1. orthorhombic Sr3Ni (space group Cmcm): r²SCAN+rVV10 energy above hull (E_hull) 108 meV atom⁻¹, cohesive energy 2.59 eV atom⁻¹, electronic DOS g(EF) 0.51 per eV per atom, bare electronic specific heat coefficient γ 4.84 mJ/(mol K²), theoretical density 3.55 g/cm³
2. orthorhombic Nb3InC (space group Cmcm): r2SCAN energy above hull (E_hull) 57 meV atom⁻¹, cohesive energy 6.23 eV atom⁻¹, electronic DOS g(EF) 0.52 per eV per atom, bare electronic specific heat coefficient γ 6.10 mJ/(mol K²), theoretical density 8.23 g/cm³
3. monoclinic Ba4Ag2Au (space group C2/m): r2SCAN energy above hull (E_hull) 17 meV atom⁻¹, cohesive energy 2.85 eV atom⁻¹, electronic DOS g(EF) 0.76 per eV per atom, bare electronic specific heat coefficient γ 12.53 mJ/(mol K²), theoretical density 5.45 g/cm³, heat of formation with spin-orbit effects included -0.373 eV atom⁻¹
4. orthorhombic ZrTiCo2 (space group Cmcm): r2SCAN energy above hull (E_hull) 37 meV atom⁻¹, cohesive energy 5.28 eV atom⁻¹, electronic DOS g(EF) 0.54 per eV per atom, bare electronic specific heat coefficient γ 5.12 mJ/(mol K²), theoretical density 7.12 g/cm³